First-principles data

RuFeP2 (space group P21/m) by PBEsol+DMFT => γ 8.412 mJ/(mol K²)